Simulation summary

crystal, space group, system, functional, remark, result
LiAuP2, "Cc, #9", "neutral V_P center (4-fold site), 32-atom host supercell, chemical potentials taken from the elemental phases", DFT-PBEsol, -, ΔE_f 1.99 eV
SrCa2BiN, "P4/mmm, #123", substitutional vanadium on the calcium site, r²SCAN+rVV10 with HSE06 band edges, further charges may be stable, number of singly occupied orbitals in the +2 charge state 1; number of singly occupied orbitals in the +1 charge state 2; number of singly occupied orbitals in the 0 charge state 3
V(SO4)2, C2/m, -, DFT-HSE06, -, magnitude of the largest V magnetic moment within atomic spheres 0.83 Bohr magnetons
CrPd6Pt2, P-1, -, DFT-r2SCAN, -, elastic constant C44 68.1 GPa; elastic constant C55 56.9 GPa; elastic constant C66 68.3 GPa; elastic constant C14 8.5 GPa; elastic constant C15 16.7 GPa; elastic constant C16 -5.3 GPa